Cu3AsS4 in Pmn2_1 was studied in PBE, where its conventional cell volume equals 299.5 Å³ and its number of formula units Z equals 2.